First-principles data

formula, symmetry, functional, remark, energy relative to the ordered R3̄m structure [meV/atom]
TaZr₃Se₈, P2/m, rVV10, doubtful, 3.919